First-principles data

According to r2SCAN+rVV10, ZnYGe [P6_3/mmc, No. 194] has a work of adhesion to the MgO(001) surface from r2SCAN with the rVV10 van der Waals correction of 0.83 J/m² and an adhesion-to-cohesion ratio for contact with MgO(001) at the r²SCAN-rVV10 level of 0.28.